Calculated properties

- Sr2Cu4As3P (P-4m2): r²SCAN maximum ρλ over the transport axes 58.3 ×10⁻¹⁶ Ω m²
- La2NiAg2 (C2/m): r²SCAN maximum ρλ over the transport axes 32.5 ×10⁻¹⁶ Ω m²
- CaCePt2As2 (P-3m1): r²SCAN maximum ρλ over the transport axes 81.1 ×10⁻¹⁶ Ω m², transport spin polarisation -27 %
- Ag2Au3 (P4/m): r²SCAN maximum ρλ over the transport axes 11.2 ×10⁻¹⁶ Ω m²
- Tm2Rh3Ge5 (C2/c): r²SCAN maximum ρλ over the transport axes 35.1 ×10⁻¹⁶ Ω m²
- Ba2SnGe2 (Cmmm): r²SCAN maximum ρλ over the transport axes 35.6 ×10⁻¹⁶ Ω m²
- NbReSi (Ima2): r²SCAN maximum ρλ over the transport axes 46.5 ×10⁻¹⁶ Ω m²
- Zr3Se (I-4): r²SCAN maximum ρλ over the transport axes 44.5 ×10⁻¹⁶ Ω m²
- Mg3Pd6Cu (P2_1/m): r²SCAN maximum ρλ over the transport axes 28.8 ×10⁻¹⁶ Ω m²
- Ca8Ga2Ge (C2/m): r²SCAN maximum ρλ over the transport axes 57.4 ×10⁻¹⁶ Ω m², transport spin polarisation 71 %
- La8MgGa2 (Immm): r²SCAN maximum ρλ over the transport axes 25.0 ×10⁻¹⁶ Ω m²
- Mg4Pd15Bi (P4/mmm): r²SCAN maximum ρλ over the transport axes 19.2 ×10⁻¹⁶ Ω m²
- Y2ScGa6 (P6/mmm): r²SCAN maximum ρλ over the transport axes 18.6 ×10⁻¹⁶ Ω m²
- Ni2IrPd (Pmmm): r²SCAN maximum ρλ over the transport axes 14.4 ×10⁻¹⁶ Ω m²
- Mn3CoRh2As3 (Amm2): r²SCAN maximum ρλ over the transport axes 28.8 ×10⁻¹⁶ Ω m², transport spin polarisation 25 %
- La4RhInGe4 (C2/m): r²SCAN maximum ρλ over the transport axes 70.8 ×10⁻¹⁶ Ω m², transport spin polarisation -4 %
- Mg3Fe3O8 (R-3m): r2SCAN+U maximum ρλ over the transport axes 91.4 ×10⁻¹⁶ Ω m², transport spin polarisation -100 %
- Pd5PtSb2 (Pbam): r²SCAN maximum ρλ over the transport axes 14.1 ×10⁻¹⁶ Ω m²
- LaZn2Ga (Amm2): r²SCAN maximum ρλ over the transport axes 35.0 ×10⁻¹⁶ Ω m²
- Nb2Ru3In (P4/mmm): r²SCAN maximum ρλ over the transport axes 213 ×10⁻¹⁶ Ω m²
- Ca2Zn7In (P-4m2): r²SCAN maximum ρλ over the transport axes 14.0 ×10⁻¹⁶ Ω m²
- ScZrAsP (P4/mmm): r²SCAN maximum ρλ over the transport axes 15.0 ×10⁻¹⁶ Ω m²
- FeCuAl2 (P4/mmm): r²SCAN maximum ρλ over the transport axes 13.7 ×10⁻¹⁶ Ω m²
- Fe3Pd3Pt2 (Pmmm): r²SCAN maximum ρλ over the transport axes 14.5 ×10⁻¹⁶ Ω m², transport spin polarisation 61 %
- MgHfZr (P4/nmm): r²SCAN maximum ρλ over the transport axes 35.4 ×10⁻¹⁶ Ω m²
- NbAgZn6 (P4/mmm): r²SCAN maximum ρλ over the transport axes 17.8 ×10⁻¹⁶ Ω m²
- CuZnSb2 (Amm2): r²SCAN maximum ρλ over the transport axes 87.8 ×10⁻¹⁶ Ω m²
- ZrTiIr (Pnma): r²SCAN maximum ρλ over the transport axes 23.2 ×10⁻¹⁶ Ω m²
- KTl2Sb (Cmcm): r2SCAN+rVV10 maximum ρλ over the transport axes 97.4 ×10⁻¹⁶ Ω m²
- Zr2Nb3Ge4 (P21/c): r²SCAN maximum ρλ over the transport axes 25.4 ×10⁻¹⁶ Ω m²
- SrCuZnAl (R3m): r²SCAN maximum ρλ over the transport axes 31.4 ×10⁻¹⁶ Ω m²
- AgInSn (P1): r²SCAN maximum ρλ over the transport axes 20.3 ×10⁻¹⁶ Ω m²